Computed values

Within DSH, B2 S4 Sr1 (space group R3̄) (+1% biaxial strain in the (0001) plane) is found to have a calculated band gap of 4.9 eV.
Cs3CuF6 (space group P-1) (at 6 GPa) was studied in LDA+U, where its calculated band gap equals 1.4 eV.
monoclinic bismuth chromite was studied in HSE06 hybrid DFT, where its calculated band gap equals 2.9 eV. Experimentally, it has a band gap of 2.7 eV (approximate value).
Within HSE06 hybrid DFT, ordered Sr₀.₈Ca₀.₂S(100) surface (space group I4/mmm) (6.3 Å film) is found to have a calculated band gap of 2.2 eV.
Mn3CoRu5Bi3 (space group Imm2) was studied in HSE06 hybrid DFT, where its calculated band gap equals 0.0 eV.
Within HSE06 hybrid DFT, Ca2 K3 O6 Ru1 (space group C2/m) is found to have a calculated band gap of 3.1 eV.
Within r2SCAN+rVV10, Cr4 Cu1 Ga1 Te8 (space group F4̄3m) is found to have a calculated band gap of 0.0 eV.
Al1 As2 In5 P4 (space group P3m1) was studied in DFT-LDA (remark: doubtful: the gap is so narrow that the bands may be crossed or inverted), where its calculated band gap equals 0.0 eV.
Within HSE06 hybrid DFT, NaCl-type barium sulphide (+1.6% biaxial strain in the (111) plane) is found to have a calculated band gap of 3.1 eV. When unstrained BaS (Fm-3m) is measured, the band gap is 3.78 eV.
SrSc₂O₄ (strontium scandate) (space group Fd3̄m) was studied in HSE06 hybrid DFT, where its calculated band gap equals 5.3 eV.
8H-SiC (space group P63mc) was studied in r2SCAN meta-GGA, where its calculated band gap equals 2.1 eV. In experiments on SiC (P63mc), the band gap is 2.86 eV (8H, indirect, exciton gap).
RbKSe (space group P42/mmc) was studied in HSE06 hybrid DFT, where its calculated band gap equals 2.7 eV.
Within HSE06 hybrid DFT, As1 Be1 Na1 (space group P6̄m2) is found to have a calculated band gap of 1.0 eV.
Co2 La1 Y1 (space group Amm2) was studied in HSE06 hybrid DFT, where its calculated band gap equals 0.0 eV.
Within HSE06 hybrid DFT, Ta2 Tl1 (space group I4/mmm) is found to have a calculated band gap of 0.0 eV.
Within r2SCAN meta-GGA, In1 O3 Si1 (space group P3̄1m) (-2% uniaxial strain along [1-100]) is found to have a calculated band gap of 2.5 eV.
Br2 Cd1 Se6 (space group C2/m) was studied in HSE06 hybrid DFT, where its calculated band gap equals 2.1 eV.
Within r2SCANh, Cl4 O2 Pu1 Rb2 (space group C2/m) (+2.4% biaxial strain in the (001) plane) is found to have a calculated band gap of 2.5 eV.
Within r2SCAN meta-GGA, Nb1 Si6 W2 (space group Fmmm) is found to have a calculated band gap of 0.0 eV.
Ag1 Au2 Sn4 (space group C2/m) was studied in r2SCAN meta-GGA, where its calculated band gap equals 0.0 eV.
zinc-blende VN (space group F-43m) was studied in r2SCAN meta-GGA, where its calculated band gap equals 0.0 eV. In the lab, VN (NaCl type, Fm-3m) shows a band gap of 0 eV (a metal, no gap).
H1 S2 V1 (space group R3m) was studied in HSE06+D3(BJ), where its calculated band gap equals 1.3 eV.
Within HSE06 hybrid DFT, Mn4 O8 Rb1 (space group P2/m) is found to have a calculated band gap of 2.0 eV.
Bi3 Ga1 Se6 (space group Cmc2₁) was studied in HSE06 hybrid DFT, where its calculated band gap equals 1.4 eV.
BaMg2Se3 (space group Immm) was studied in G0W0 with spin-orbit coupling, where its calculated band gap equals 3.2 eV.
Within HSE06 hybrid DFT, ZnAu2F8 (space group P21/c) is found to have a calculated band gap of 3.9 eV.
Within HSE06 hybrid DFT, Cl9 Mg2 Rb3 Sr1 (space group P3̄m1) is found to have a calculated band gap of 6.3 eV.
CsNbO₃ (caesium niobate) (space group P2₁/c) was studied in HSE06 hybrid DFT, where its calculated band gap equals 5.1 eV.
indium orthovanadate-V (+3% biaxial strain in the (001) plane) was studied in DD-RSH-CAM, where its calculated band gap equals 4.0 eV.
Ba2AgCuAl6 (space group R-3m) was studied in HISS, where its calculated band gap equals 0.0 eV.
Sn2 Y1 (space group Cmcm) (+2.4% biaxial strain in the (001) plane) was studied in r2SCAN meta-GGA, where its calculated band gap equals 0.0 eV.
Nb3 S6 Y1 (space group P6₃/mcm) was studied in HSE06 hybrid DFT, where its calculated band gap equals 0.8 eV.